Calculated properties

With vdW-DF3-opt2, we obtain for AuSbSr2 (Amm2) a unit-cell volume (8 atoms) of 250.1 Å³.
Calculations on ScTiZr6 (P-6m2) with MACE-MPA-0 (machine-learned potential) yield a unit cell volume of 179.7 Å³, a number of atoms in the cell of 8 and a volume per atom of 22.47 Å³.
With r2SCAN+rVV10, we obtain for Na2CdS2 (Ibam) a conventional cell volume (20 atoms) of 461.4 Å³.
With DFT (PBEsol), we obtain for Li2Na2O4Zr (C2/m) a volume of the unit cell of 216.3 Å³ and a number of atoms in the cell of 18.
With DFT (PBE), we obtain for ClNi2P (P3m1) a unit cell volume of 63.56 Å³, a number of formula units Z of 1 and a volume per atom of 15.89 Å³.
With r2SCAN meta-GGA, we obtain for AlLiSi (Cmmm) a conventional cell volume (Z = 4) of 265.1 Å³ and a volume per atom of 22.09 Å³.
Calculations on As2CaSn2 (R-3m) with r2SCAN+rVV10 yield a volume of the unit cell (hexagonal axes, 15 atoms) of 388.9 Å³.
With r2SCAN+U, we obtain for FeO4Rh (I4_1md) a unit cell volume (Z = 4) of 246.0 Å³.